{"compound": "CsNiBr3", "space_group": "P63/mmc", "method": "DFT-PBEsol", "unit-cell volume (Z = 2) [Å³]": 293.6, "volume per atom [Å³]": 29.36}
{"compound": "CsAu3Te2", "space_group": "P-3m1", "method": "SCAN", "unit-cell volume (6 atoms) [Å³]": 209.9, "volume per atom [Å³]": 34.99}
{"compound": "TiTaNb", "space_group": "P3m1", "method": "DFT-PBEsol", "unit-cell volume (Z = 1) [Å³]": 51.59, "volume per atom [Å³]": 17.20}
{"compound": "CaTlInCl4", "space_group": "Cm", "method": "DFT-PBEsol", "unit-cell volume [Å³]": 411.1, "number of formula units Z": 2}